Compound; Symmetry; Case; Theory; Calculated E_P at the smallest direct gap [eV]
SnSr₂; Pnma, no. 62; -; r²SCAN; 0.00
HgLu₂S₄; Fd3̄m, no. 227; gap: HSE06, wavelength: 589, thickness: 500; r²SCAN; 2.71
AuSrO₂; C2/m, no. 12; gap: HSE06, wavelength: 589, thickness: 500; r²SCAN; 0.01
La2Ti2SiO9; C2/m; -; r²SCAN; 0.00